Task: estimate the DFT-HSE06 result for Li₃Fe₂(PO₄)₃ (space group R3̄).
Answer: calculated smallest valence-to-conduction band separation at the same k-point 3.85 eV

Q: What does r2SCAN+rVV10 give for PaTe₂Br₂ (space group C2/m)?
A: The Fermi-level DOS projected onto Pa 6d orbitals (per eV per Pa atom) is 0.067, the Fermi-level DOS projected onto Pa 5f orbitals (per eV per Pa atom) is 1.40, the Fermi-level DOS projected onto Te 5s orbitals (per eV per Te atom) is 0.014, the Fermi-level DOS projected onto Te 5p orbitals (per eV per Te atom) is 0.18 and the Fermi-level DOS projected onto Br 4p orbitals (per eV per Br atom) is 0.031.

Task: estimate the AM05 result for Rh3PtGa2 (space group P2/m).
Answer: mean density of states in a window of roughly ±0.2 eV centred on E_F 0.714 states/eV per atom

Q: What does DFT-r2SCAN give for TaNb4Sb4 (space group I4/m)?
A: The compression modulus is 102 GPa.